Computed values

Within r²SCAN+rVV10, Ga₂Ca₃P₄ (space group C2/c, No. 15) is found to have a unit cell volume (36 atoms) of 792.4 Å³. Within r2SCAN meta-GGA, Ag₂Pt₃Tm (space group R3m, No. 160) is found to have a unit-cell volume (hexagonal axes, Z = 3) of 321.8 Å³. SnPd₂Sc₂ (space group P4/mbm, No. 127) was studied in r2SCAN meta-GGA, where its cell volume V equals 189.2 Å³ and its number of formula units Z equals 2. Within DFT-LDA, Sn₂S (space group P6₃/mmc, No. 194) is found to have a unit cell volume (6 atoms) of 141.1 Å³. Within r2SCAN meta-GGA, Ga₄Al₂P₃As₃ (space group P1, No. 1) is found to have a cell volume of 258.6 Å³ and a number of formula units Z of 1. Within SCAN+rVV10, Sb2O2S (space group P21/m) is found to have a unit cell volume of 211.6 Å³ and a number of atoms in the cell of 10. Within GGA-PBE, Y2HfZrO7 (space group Imma) is found to have a cell volume of 583.1 Å³ and a number of formula units Z of 4. RaMo3O10 (space group P21/c) was studied in r²SCANh, where its unit-cell volume (Z = 4) equals 796.9 Å³. Within GGA-PBEsol, Cd₆Fe (space group Cmcm, No. 63) is found to have a unit cell volume (28 atoms) of 547.8 Å³. AuHf₂ (space group P6₃/mmc, No. 194) was studied in r2SCAN meta-GGA, where its volume of the conventional unit cell equals 125.6 Å³, its number of atoms in the cell equals 6 and its volume per atom equals 20.93 Å³. PdNi2Ge2 (space group Pm) was studied in GGA-PBEsol, where its volume of the conventional unit cell equals 131.8 Å³ and its number of atoms in the cell equals 10. Within PBE+U, PtMnMgO₄ (space group Imma, No. 74) is found to have a unit cell volume (28 atoms) of 332.4 Å³ and a volume per atom of 11.87 Å³.